Simulation summary

[r2SCAN] CaPt2SnSi (space group P4/nmm, #129): calculated band gap = 0.00 eV
[r2SCAN+rVV10 shifted to the HSE06 gap] C12H6N2S4 (space group P2_1/c, #14): calculated onset above band gap = 0.02 eV, onset of direct absorption at 10 per μm = 2.48 eV, direct absorption at 589 nm = 0.00 per μm
[r2SCAN+rVV10 shifted to the HSE06 gap] C18H33N3O5 (space group P1): refractive index at long wavelengths = 1.58, electronic permittivity = 2.48, refractive index at 589 nm = 1.59, birefringence at long wavelengths = 0.078, birefringence at 589 nm = 0.085, Abbe number = 58
[HSE06] a-Ta0.2857O0.7143, Os dopant on a Ta site, avg. over sites (remark: this method failed its lab check; a learned potential made the glass): transition level above valence band (-2/-3) = 4.29 eV, transition level below conduction band (-2/-3) = 0.60 eV